| crystal | symmetry | theory | result |
|---|---|---|---|
| zincblende beryllium monosulfide | F-43m, #216 | r²SCAN | cell volume 115.4 Å³; number of atoms in the cell 8 |
| Sc5AgSe6S2 | R3m | HSE06 | unit cell volume (hexagonal axes) 1028 Å³; number of formula units Z 3 |
| CaLa6Co3 | P21/m, #11 | r²SCAN | volume of the conventional unit cell 626.0 Å³; number of atoms in the cell 20; volume per atom 31.30 Å³ |
| Rb3K2AgBiSb | R3m, #160 | r²SCAN | cell volume (hexagonal axes) 966.9 Å³; number of formula units Z 3; volume per atom 40.29 Å³ |
| SrCaNi | Pnma, #62 | r²SCAN | unit-cell volume (Z = 4) 343.9 Å³ |
| Zn5In2Te8 | I-4m2, #119 | PBEsol | unit cell volume (Z = 2) 906.9 Å³ |
| NaPa3P4 | R-3m, #166 | r²SCAN | volume of the conventional unit cell (hexagonal axes) 554.9 Å³; number of formula units Z 3 |
| Rh2Ga2Sn | P-3m1, #164 | HSE06 | unit cell volume 84.02 Å³; number of formula units Z 1 |